Simulation summary

* monoclinic Rb2TbScTe4 (P2/m, monoclinic), antisite Tb on the Rb sublattice (TbRb), site 1e at 0.5 0.5 0: HSE06 (remark: 4f levels left out) (+/2+) level relative to the valence band maximum 1.20 eV, (+/2+) level's depth below the conduction band minimum 0.51 eV
* monoclinic LaCuS2 (P2_1/c, monoclinic), Zr dopant on a La site (ZrLa): r²SCAN with HSE06 band edges (remark: further charges may be stable) (0/+) level relative to the valence band maximum 1.66 eV, (0/+) level's depth below the conduction band minimum 0.53 eV
* monoclinic SnSiSe3 (P2_1/c, monoclinic), antisite Se on the Si sublattice (SeSi): r²SCAN+rVV10 with HSE06 band edges (remark: further charges may be stable) (4-/3-) level relative to the valence band maximum 1.35 eV, (4-/3-) level's depth below the conduction band minimum 0.86 eV
* monoclinic Cu2Ga2TeS3 (C2, monoclinic), F dopant on a S site (FS), site 4c at 0.25 0.28 0.75: r²SCAN with HSE06 band edges (-/+) level relative to the valence band maximum 1.22 eV, (-/+) level's depth below the conduction band minimum 0.55 eV
* Ruddlesden–Popper Ba3Zr2O7, antisite Ba on the Zr sublattice (BaZr): HSE06 (2-/0) level relative to the valence band maximum 1.62 eV, (2-/0) level's depth below the conduction band minimum 3.07 eV
* triclinic K2GeSe3 (P-1, triclinic), As dopant on a Se site (AsSe), site 2i at 0.28 0.96 0.47: HSE06 (0/+) level relative to the valence band maximum 0.95 eV, (0/+) level's depth below the conduction band minimum 1.72 eV, (-/0) level relative to the valence band maximum 1.42 eV, (-/0) level's depth below the conduction band minimum 1.25 eV
* dehydroxylated pyrophyllite (Al2Si4O11) (P-1, triclinic), O-site vacancy (VO), site 1a at 0 0 0: r²SCAN+rVV10 with HSE06 band edges (+/2+) level relative to the valence band maximum 1.80 eV, (+/2+) level's depth below the conduction band minimum 4.32 eV, (0/+) level relative to the valence band maximum 2.23 eV, (0/+) level's depth below the conduction band minimum 3.89 eV, (-/0) level relative to the valence band maximum 6.09 eV, (-/0) level's depth below the conduction band minimum 0.02 eV
* monoclinic Na2MgSi5O12 (P2/c, monoclinic), Al dopant on a Si site (AlSi), site 2f at 0.5 0.85 0.25: r²SCAN with HSE06 band edges (remark: further charges may be stable) (-/0) level relative to the valence band maximum 1.56 eV, (-/0) level's depth below the conduction band minimum 5.44 eV
* monoclinic CsCdAsSe3 (P2_1/c, monoclinic), As-site vacancy (VAs): r²SCAN+rVV10 with HSE06 band edges (remark: further charges may be stable) (-/+) level relative to the valence band maximum 1.07 eV, (-/+) level's depth below the conduction band minimum 1.76 eV, (3-/-) level relative to the valence band maximum 2.26 eV, (3-/-) level's depth below the conduction band minimum 0.57 eV
* tetragonal Ag2AlBS4 (I-4, tetragonal), Be dopant on a B site (BeB): r²SCAN with HSE06 band edges (-/0) level relative to the valence band maximum 0.18 eV, (-/0) level's depth below the conduction band minimum 3.05 eV
* cubic Mg3ZnTe4 (P-43m, cubic), Li dopant on a Mg site (LiMg): r²SCAN+rVV10 with HSE06 band edges (remark: further charges may be stable) (-/0) level relative to the valence band maximum 0.56 eV, (-/0) level's depth below the conduction band minimum 2.26 eV
* SrAl2O4 (P63), F on O's site, site 6c at 0.09 0.37 0.51: HSE06 (-/+) level relative to the valence band maximum 4.98 eV, (-/+) level's depth below the conduction band minimum 0.85 eV